First-principles data

L12 Fe3Ga / r2SCAN meta-GGA / S_vib(50 K) 5.2 J/(mol K) / S_vib(100 K) 27.6 J/(mol K) / S_vib(200 K) 75.2 J/(mol K) / S_vib(298 K) 110.0 J/(mol K) / S_vib(600 K) 176.8 J/(mol K) / S_vib(1000 K) 226.8 J/(mol K)
CaGe2Ni (Cmcm, No. 63) / r2SCAN meta-GGA / specific heat capacity at 300 K 0.399 kJ/(kg K) / electronic contribution to the heat capacity 1.2 J/(mol K)